Calculated properties

Task: estimate the r2SCAN result for a (010)-oriented surface of CuY3O in Cmcm, no. 63.
Answer: surface energy 1.1 J m⁻²